compound  space group  case  functional  remark  result
Mo2O3  R-3c  T/K = 600  r²SCAN+U  -  a-axis lattice thermal conductivity 11 W/(m K); lattice thermal conductivity along [010] 11 W/(m K); lattice thermal conductivity along the c axis 18 W/(m K)
VP2O7  Fdd2  T/K = 600  r²SCAN+U  -  a-axis lattice thermal conductivity 1.7 W/(m K); lattice thermal conductivity along [010] 1.9 W/(m K); lattice thermal conductivity along the c axis 1.9 W/(m K)
Sn3BaO4  P-62c  T/K = 300  r2SCAN  -  a-axis lattice thermal conductivity 1.9 W/(m K); lattice thermal conductivity along [010] 1.9 W/(m K); lattice thermal conductivity along the c axis 7.0 W/(m K)
SrMn3P4O14  P21/c  T/K = 600  r²SCAN+U  -  a-axis lattice thermal conductivity 1.6 W/(m K); lattice thermal conductivity along [010] 1.4 W/(m K); lattice thermal conductivity along the c axis 1.6 W/(m K)
ordered FeSe0.5S0.5  P4mm  T/K = 600  r²SCAN+rVV10  -  κph 2.5 W/(m K); isotope-pure lattice thermal conductivity (LTC) 2.5 W/(m K); lattice thermal conductivity of a polycrystal with 100 nm grains 1.9 W/(m K); thermal diffusivity due to phonons 1.2 mm²/s; CV 2.06 MJ/(m³ K); anharmonic linewidth/frequency (heat-capacity-weighted, %) 3.7
NiV2O10P2  P21/c  T/K = 600  r²SCAN+U  -  κph 2.9 W/(m K); isotope-pure lattice thermal conductivity (LTC) 2.9 W/(m K); lattice thermal conductivity of a polycrystal with 100 nm grains 2.5 W/(m K); thermal diffusivity due to phonons 0.90 mm²/s; CV 3.21 MJ/(m³ K); anharmonic linewidth/frequency (heat-capacity-weighted, %) 3.7
VFeF6  R-3  T/K = 600  r²SCAN+U  -  κph 3.8 W/(m K); isotope-pure lattice thermal conductivity (LTC) 3.8 W/(m K); lattice thermal conductivity of a polycrystal with 100 nm grains 3.4 W/(m K); thermal diffusivity due to phonons 1.2 mm²/s; CV 3.14 MJ/(m³ K); anharmonic linewidth/frequency (heat-capacity-weighted, %) 5.8
BeY2O4  Pnma  T/K = 300  r2SCAN  -  κph 4.0 W/(m K); isotope-pure lattice thermal conductivity (LTC) 4.1 W/(m K); lattice thermal conductivity of a polycrystal with 100 nm grains 3.0 W/(m K); thermal diffusivity due to phonons 1.7 mm²/s; CV 2.33 MJ/(m³ K); anharmonic linewidth/frequency (heat-capacity-weighted, %) 4.1
MnPdAsO6  C2/c  at 600 K  r²SCAN+U  -  κph 6.3 W/(m K); isotope-pure lattice thermal conductivity (LTC) 6.3 W/(m K); lattice thermal conductivity of a polycrystal with 100 nm grains 5.1 W/(m K); thermal diffusivity due to phonons 1.7 mm²/s; CV 3.72 MJ/(m³ K); anharmonic linewidth/frequency (heat-capacity-weighted, %) 2.2
AgAsS  Pnma  T/K = 300  r2SCAN  -  a-axis lattice thermal conductivity 0.62 W/(m K); lattice thermal conductivity along [010] 1.6 W/(m K); lattice thermal conductivity along the c axis 0.77 W/(m K)
RuCoBiO6  P312  T/K = 300  r²SCAN+U  metallic, and in good metals electrons carry most of the heat; the lattice part leaves out scattering by electrons, so may be too high  a-axis lattice thermal conductivity 5.3 W/(m K); lattice thermal conductivity along [010] 5.3 W/(m K); lattice thermal conductivity along the c axis 4.0 W/(m K)
Na4ScSbO6  C2  at 300 K  r2SCAN  -  κph 5.3 W/(m K); isotope-pure lattice thermal conductivity (LTC) 5.3 W/(m K); lattice thermal conductivity of a polycrystal with 100 nm grains 3.6 W/(m K); thermal diffusivity due to phonons 1.9 mm²/s; CV 2.79 MJ/(m³ K); anharmonic linewidth/frequency (heat-capacity-weighted, %) 2.1
LiAsF6  R-3  T/K = 300  r2SCAN  -  a-axis lattice thermal conductivity 1.9 W/(m K); lattice thermal conductivity along [010] 1.9 W/(m K); lattice thermal conductivity along the c axis 2.1 W/(m K)
AuCsSe3  C2/c  T/K = 300  r²SCAN+rVV10  -  a-axis lattice thermal conductivity 0.82 W/(m K); lattice thermal conductivity along [010] 0.36 W/(m K); lattice thermal conductivity along the c axis 0.62 W/(m K)
HgZnTe2  Pna21  at 300 K  r²SCAN+rVV10  -  κph 0.83 W/(m K); isotope-pure lattice thermal conductivity (LTC) 0.84 W/(m K); lattice thermal conductivity of a polycrystal with 100 nm grains 0.57 W/(m K); thermal diffusivity due to phonons 0.65 mm²/s; CV 1.29 MJ/(m³ K); anharmonic linewidth/frequency (heat-capacity-weighted, %) 4.3
Sn2CaN2  R-3m  T/K = 300  r²SCAN+rVV10  -  κph 11 W/(m K); isotope-pure lattice thermal conductivity (LTC) 12 W/(m K); lattice thermal conductivity of a polycrystal with 100 nm grains 7.2 W/(m K); thermal diffusivity due to phonons 5.7 mm²/s; CV 1.94 MJ/(m³ K); anharmonic linewidth/frequency (heat-capacity-weighted, %) 1.8